First-principles data

Q: What does PET-OMat-S (machine-learned potential) give for MgZnSiGeO$_{6}$ in R3, #146?
A: The cell volume (hexagonal axes, 30 atoms) is 290.7 Å³.

Q: What does r2SCAN+rVV10 give for ScCoGeC in Pmc2$_{1}$, #26?
A: The cell volume is 338.1 Å³, the number of formula units Z is 6 and the volume per atom is 14.09 Å³.

Q: What does SevenNet-l3i5 (machine-learned potential) give for CuPt-ordered GaAlAs$_{2}$?
A: The cell volume (hexagonal axes) is 284.8 Å³, the number of formula units Z is 3 and the volume per atom is 23.74 Å³.

Q: What does DFT-r2SCAN give for BaNiS$_{2}$ in P4/nmm, #129?
A: The cell volume (Z = 2) is 179.1 Å³.

Q: What does CHGNet 0.3.0 (machine-learned potential) give for Co$_{5}$Pd$_{3}$Si$_{2}$Ge$_{2}$ in Pmm2, #25 (remark: doubtful: it relaxed to a cell whose proportions differ from the given one's by over 8%)?
A: The cell volume is 154.2 Å³ and the number of formula units Z is 1.

Q: What does r2SCAN+U give for Li$_{4}$Ni$_{4}$FeO$_{9}$ in C2/m, #12?
A: The cell volume (Z = 2) is 306.0 Å³ and the volume per atom is 8.500 Å³.

Task: estimate the PET-MAD-S 1.6 (machine-learned potential) result for ZrSi$_{2}$NbN$_{4}$ in Cmmm, #65.
Answer: cell volume 171.8 Å³, number of atoms in the cell 16 and volume per atom 10.74 Å³

Q: What does DFT-r2SCAN give for BiAlO$_{3}$ in I4/m, #87?
A: The cell volume (40 atoms) is 507.6 Å³.